ceria (CeO2) (Fm-3m) by r²SCAN → lowest optical phonon at the zone centre (negative if imaginary) 270.9 cm⁻¹
TiAgCuRu (P4mm, No. 99) by MACE-MPA-0 (machine-learned potential) → lowest optical phonon at the zone centre (negative if imaginary) 93.48 cm⁻¹
InBN$_2$ (P$\bar{4}$m2, No. 115) by PET-OMAD-S (machine-learned potential) → lowest optical phonon at the zone centre (negative if imaginary) 252.3 cm⁻¹
AgAuI2 (I4/mcm) by PBEsol → lowest optical phonon at the zone centre (negative if imaginary) -86.59 cm⁻¹
TiNbN2 (P-6m2) by PBEsol → lowest optical phonon at the zone centre (negative if imaginary) 203.6 cm⁻¹, resistivity from phonons at 300 K (in the basal plane) 28.35 μΩ cm, resistivity from phonons at 300 K (along c) 58.16 μΩ cm, electron-phonon coupling constant λ 0.420, electrons' mean free path at 300 K 4.144 nm
Mo$_2$IrCu (Pmm2, No. 25) by PET-OMat-S (machine-learned potential) → lowest optical phonon at the zone centre (negative if imaginary) 103.3 cm⁻¹
TiMoCu$_2$ (P4mm, No. 99) by MACE-MPA-0 (machine-learned potential) → lowest optical phonon at the zone centre (negative if imaginary) 117.1 cm⁻¹
zinc blende InP, uniaxial [111] strain of +1% by GFN1-xTB (tight binding) → lowest optical phonon at the zone centre (negative if imaginary) 328.8 cm⁻¹
Bi2MnAlO6 (I4/m) by MACE-MPA-0 (machine-learned potential) → lowest optical phonon at the zone centre (negative if imaginary) -180.3 cm⁻¹
rock salt ScAs, (001)-plane biaxial strain: +2.4%, cell clamped out of plane by MACE-MPA-0 (machine-learned potential) → lowest optical phonon at the zone centre (negative if imaginary) 185.6 cm⁻¹
CdMnTe$_2$ (P3m1, No. 156) by SevenNet-0 (machine-learned potential) (remark: not the ground state) → lowest optical phonon at the zone centre (negative if imaginary) 29.85 cm⁻¹
ScYAlN$_3$ (P3m1, No. 156) by PBEsol → lowest optical phonon at the zone centre (negative if imaginary) 147.4 cm⁻¹
Ga2AlP2Sb (I-4m2) by PBEsol → lowest optical phonon at the zone centre (negative if imaginary) 64.73 cm⁻¹, mean lattice thermal conductivity at 300 K 17.20 W/(m K), lattice thermal conductivity across the c axis at 300 K 20.89 W/(m K), mean lattice thermal conductivity at 300 K with a single isotope of each element 17.49 W/(m K)
SrGaSnH (P3m1, No. 156) by MACE-MPA-0 (machine-learned potential) → lowest optical phonon at the zone centre (negative if imaginary) 99.72 cm⁻¹
WMoN (R3m, No. 160) by PBEsol → lowest optical phonon at the zone centre (negative if imaginary) 121.8 cm⁻¹, resistivity from phonons at 300 K (in the basal plane) 28.27 μΩ cm, resistivity from phonons at 300 K (along c) 42.25 μΩ cm, electron-phonon coupling constant λ 0.650, electrons' mean free path at 300 K 3.606 nm
MoGeSi (P4/nmm) by PBEsol → lowest optical phonon at the zone centre (negative if imaginary) 155.0 cm⁻¹
B$_2$NAs (P$\bar{4}$m2, No. 115) by PBEsol → lowest optical phonon at the zone centre (negative if imaginary) 305.2 cm⁻¹
fluorite-type AuGa$_2$, uniaxial [001] strain of -2.4% by CHGNet 0.3.0 (machine-learned potential) → lowest optical phonon at the zone centre (negative if imaginary) 37.79 cm⁻¹
white tin (Sn), (001)-plane biaxial strain: +2.4%, cell clamped out of plane by PET-OMAD-S (machine-learned potential) → lowest optical phonon at the zone centre (negative if imaginary) 38.36 cm⁻¹
Bi$_2$O$_3$ (P$\bar{3}$m1, No. 164), P = 3 GPa by PET-OMAD-S (machine-learned potential) → lowest optical phonon at the zone centre (negative if imaginary) 65.91 cm⁻¹
orthorhombic SiS$_2$ (Ibam, No. 72), +0.8% biaxial strain parallel to (001) by r2SCAN+D4 → lowest optical phonon at the zone centre (negative if imaginary) 72.79 cm⁻¹, mean electronic relative permittivity 3.800, long-wavelength refractive index (mean over directions) 1.949
AlGa (P4/mmm, No. 123), P = 2 GPa by LDA → lowest optical phonon at the zone centre (negative if imaginary) 119.5 cm⁻¹
MoP (I4$_1$md, No. 109), fixed TaP cell by PBEsol → lowest optical phonon at the zone centre (negative if imaginary) 135.3 cm⁻¹
zinc blende ZnS, +2.4% biaxial strain parallel to (001) by PBEsol → lowest optical phonon at the zone centre (negative if imaginary) 267.5 cm⁻¹
ScYN$_2$ (P4/nmm, No. 129) by PBEsol → lowest optical phonon at the zone centre (negative if imaginary) 136.6 cm⁻¹
AlB2-type TiB$_2$ (P6/mmm, No. 191), uniaxial [1$\bar{1}$00] strain of +2.4% by PBE → lowest optical phonon at the zone centre (negative if imaginary) 487.1 cm⁻¹
hexagonal WC (P$\bar{6}$m2, No. 187) by PBEsol → lowest optical phonon at the zone centre (negative if imaginary) 591.4 cm⁻¹, resistivity from phonons at 300 K (in the basal plane) 11.13 μΩ cm, resistivity from phonons at 300 K (along c) 11.19 μΩ cm, electron-phonon coupling constant λ 0.155, electrons' mean free path at 300 K 25.14 nm [experiment: resistivity 19.2 μΩ cm (printed as conductivity), resistivity 20 μΩ cm (δ-WC, hexagonal)]
cubic K$_3$Bi, uniaxial [110] strain of +2% by rev-vdW-DF2 → lowest optical phonon at the zone centre (negative if imaginary) 52.57 cm⁻¹
Al$_2$PSb (P$\bar{4}$m2, No. 115), uniaxial [110] strain of +1.2% by PBEsol → lowest optical phonon at the zone centre (negative if imaginary) 90.33 cm⁻¹, mean lattice thermal conductivity at 300 K 32.49 W/(m K), lattice thermal conductivity across the c axis at 300 K 36.33 W/(m K), lattice thermal conductivity along the c axis at 300 K 24.81 W/(m K), mean lattice thermal conductivity at 300 K with a single isotope of each element 33.29 W/(m K)
Au$_2$S (Pn$\bar{3}$m, No. 224) by PBEsol → lowest optical phonon at the zone centre (negative if imaginary) 18.25 cm⁻¹
TaNbC$_2$ (P$\bar{3}$m1, No. 164) by PBE → lowest optical phonon at the zone centre (negative if imaginary) 73.79 cm⁻¹
LaNbSe$_4$ (C2/c, No. 15) by SevenNet-0 (machine-learned potential) → lowest optical phonon at the zone centre (negative if imaginary) 41.68 cm⁻¹